First-principles data

crystal & symmetry & case & theory & out-of-plane strain ε$_⊥$ for the (11$\bar{2}$0) orientation [%] \\
\hline
Ti$_2$NbCo$_6$Ni$_3$ & R3m & (11$\bar{2}$0) in-plane biaxial strain of +1% & r²SCAN & -0.726 \\